Within HSE06, SrBiMnSbO<sub>6</sub> in Pc is found to have a sizes of the largest moments within atomic spheres (Mn) of 4.21 μB.
Fe<sub>7</sub>Al in Fm-3m was studied in r2SCAN, where its site moments (Al) equals -0.15 μB.